First-principles data

r²SCAN predicts that ordered In0.5Al0.5P0.5Sb0.5 (Pmc21) has an incompressibility of 62 GPa.